compound, space group, case, theory, remark, result
monoclinic C6Cl6, P2_1/c, -, MVS, doubtful, orientationally averaged effective hole mass (harmonic average) 2.480 m_e
Y2CoRuZn, Imm2, -, r2SCAN, -, bulk modulus B_0 96 GPa
trigonal CsSrNpBr6, P-31c, -, r2SCAN+U, -, distance to the convex hull 32 meV atom⁻¹; density 3.79 g/cm^3
W2SeTe3, -, "neutral Te-on-Se antisite in a sheet, 36-atom cell", HSE06, doubtful, E_vac − E_F 4.50 eV
Mo2NiRh6, C2/m, -, r2SCAN, -, electric field gradient V_zz at Mo -0.24 ×10²¹ V/m²; EFG asymmetry parameter η at the Mo site 1; unsigned quadrupole coupling constant (QCC) of Mo 0.126 MHz; highest ν_NQR(Mo) 0.033 MHz; electric field gradient V_zz at Ni 2.14 ×10²¹ V/m²; EFG asymmetry parameter η at the Ni site 0.59
tetragonal Ta2CoNiIr2Zn2, P-4m2, -, r2SCAN, -, Fermi-level DOS projected onto Ta 5d orbitals (per eV per Ta atom) 0.59; Fermi-level DOS projected onto Co 3d orbitals (per eV per Co atom) 0.31; Fermi-level DOS projected onto Ni 3d orbitals (per eV per Ni atom) 0.72; Fermi-level DOS projected onto Ir 5d orbitals (per eV per Ir atom) 0.32; Fermi-level DOS projected onto Zn 3d orbitals (per eV per Zn atom) 0.009
trigonal PbNbVO6, P3, -, r2SCAN, -, distance to the convex hull 41 meV atom⁻¹; energy of cohesion 5.87 eV per atom; density 6.00 g/cm^3; formation energy with SOC -2.388 eV per atom
orthorhombic In2Al3As3Bi2, Imm2, -, HSE06, -, theoretical band-gap energy 0.23 eV